Simulation summary

| compound | space group | theory | conventional cell volume [Å³] | number of formula units Z |
|---|---|---|---|---|
| BaPtSi3 | I4mm | TM | 190.9 | 2 |